CaAl$_{2}$Ge$_{2}$O$_{8}$ (space group P$\bar{3}$, no. 147) by AFQMC on cohesion (against r2SCAN) => auxiliary-field quantum Monte Carlo correction to the cohesive energy -0.02 eV atom⁻¹
CuAlGeS$_{4}$ (space group I$\bar{4}$, no. 82) by AFQMC on cohesion (against r2SCAN+rVV10) => auxiliary-field quantum Monte Carlo correction to the cohesive energy -0.08 eV atom⁻¹